formula	symmetry	functional	remark	E_mix (ref. Ba3SrHf2S8 and Ba3SrHf2Se8, both C2) [meV atom⁻¹]
Ba3Hf2S2Se6Sr	C2, monoclinic	HSE06	doubtful: it includes the strain energy of another functional's geometry	-15.00